Calculated properties

Crystal & Space group & Method & Result & lab value \\
\hline
NiPt & I4/mmm & DFT-r2SCAN & unscreened Drude plasma energy 5.56 eV; smallest eigenvalue of the unscreened plasma frequency tensor 4.87 eV; −Re(ε)/Im(ε) at a wavelength of 633 nm 0.87; solar-weighted absorptance of an optically thick sample 25 %; daylight transmittance of a 10 nm film 20 %; mean imaginary part of the interband dielectric function from 800 to 2500 nm 60 & - \\
NaCl-type MgTe & - & r²SCAN+rVV10 & highest lattice vibrational frequency 286 cm^-1; frequency of the highest longitudinal optical (LO) mode at the Γ point 258 cm^-1; mean phonon frequency 132 cm^-1; Debye temperature from the mean phonon frequency 254 K; maximum phonon gap width Δω$_{max}$ 25 cm^-1; energy of zero-point lattice vibrations 24.6 meV per atom & MgTe (phase not stated): zone-centre LO phonon = 292 cm⁻¹ (300 K, Raman spectroscopy) \\
C16H13NO2 & P-1 & r²SCAN+rVV10 & E above hull 169 meV per atom; cohesive energy (E$_{coh}$) 5.27 eV per atom; density 1.43 g cm⁻³ & - \\
L12 AuTi$_3$ & - & HISS & lowest optical-branch frequency at the BZ center (negative for an imaginary mode) 140.8 cm^-1 & - \\
CsKPdGe2 & P-6m2 & TM & volume per atom 41 Å3/atom & - \\
ScZrSn2 & P2/c & DFT-r2SCAN & N(E$_F$) including spin-orbit coupling 0.30 per eV per atom & - \\
CsPuGeS$_3$ & P2$_1$/m & r²SCAN+rVV10 & E above hull 82 meV per atom; cohesive energy (E$_{coh}$) 4.36 eV per atom; density 4.97 g cm⁻³; energy of formation including the spin-orbit interaction -1.379 eV per atom & - \\
HfF$_4$ & P2$_1$/c & DFT-r2SCAN & bulk modulus B$_0$ 111 GPa & - \\